AgS2Y (R3m) was studied in r2SCAN meta-GGA, where its total spin moment per formula unit equals 0.00 μB. CrMnTi2 (Fm-3m) was studied in r2SCAN meta-GGA, where its net moment equals 2.70 μB/formula unit. SrPaCl6 (R-3) was studied in r2SCAN+rVV10, where its magnetic moment per formula unit equals 1.00 μB. Within DFT-LDA, GeO6Sr2Ti (P4/mmm) is found to have a net magnetisation per formula unit of 0.00 Bohr magnetons. Au3Ca3In (Pnma) was studied in r2SCAN+rVV10, where its total spin moment equals 0.00 μB/formula unit. Within r2SCAN meta-GGA, F6Pb2Zn (I4/mmm) is found to have a net magnetic moment of 0.00 μB per formula unit. CrF6Mo (R-3) was studied in r2SCAN+U, where its magnetic moment equals 0.00 μB per formula unit. Within r2SCAN0, LiPF6 (lithium hexafluorophosphate) (P-31c) is found to have a magnetic moment per formula unit of 0.00 μB. Within r2SCAN meta-GGA, Ba24I29LiSb6 (Cm) is found to have a net magnetic moment of 0.00 μB per formula unit. Fe3Si (triiron silicide) (Fm-3m) was studied in DFT (PBEsol), where its total magnetic moment per formula unit equals 4.79 μB. SiAs (P63/mmc) was studied in r2SCAN+rVV10, where its net magnetic moment equals 0.00 μB/formula unit. Within r2SCAN+D3, CaS2 (calcium disulfide) (I4/mcm) is found to have a total magnetic moment per formula unit of 0.00 μB.